First-principles data

1. lead hafnium titanium oxide (Pb2HfTiO6) [P4/mmm, #123]: PBEsol unit cell volume 128.8 Å³, number of atoms in the cell 10
2. rutile HfO2 [P42/mnm]: PET-OMat-S (machine-learned potential) unit cell volume (Z = 2) 76.18 Å³
3. Ti-W-Zn compound TiWZn4 [P4/mmm, #123]: rev-vdW-DF2 unit cell volume (6 atoms) 87.88 Å³
4. SnSi3CGe3 [R3m]: PET-OMat-S (machine-learned potential) unit cell volume (hexagonal axes, 24 atoms) 491.2 Å³, volume per atom 20.46 Å³
5. cesium silver promethium chloride (CsAgPmCl5) [C2/c, #15]: r2SCAN+rVV10 volume of the conventional unit cell (Z = 4) 1037 Å³
6. SrLi2GeSe4 [I-42m, #121]: r2SCAN unit cell volume 388.4 Å³, number of formula units Z 2, volume per atom 24.27 Å³
7. palladium platinum boride (PdPt8B5) [C2/m, #12]: r2SCAN unit-cell volume (28 atoms) 360.1 Å³
8. Al4AsS3 [I4/mmm, #139]: SevenNet-0 (machine-learned potential) unit cell volume 269.6 Å³, number of formula units Z 2
9. Pb6SSe2Te3 [C2/m]: PBE conventional cell volume 768.1 Å³, number of formula units Z 2, volume per atom 32.01 Å³
10. AgCuAl3 [P3m1]: MACE-MPA-0 (machine-learned potential) cell volume V (5 atoms) 82.85 Å³
11. manganese oxide (Mn2O3) [R-3, #148]: PBE conventional cell volume (hexagonal axes) 302.1 Å³, number of atoms in the cell 30
12. ZrSi2O6 [C2/c, #15]: r2SCAN volume of the unit cell 462.2 Å³, number of formula units Z 4, volume per atom 12.84 Å³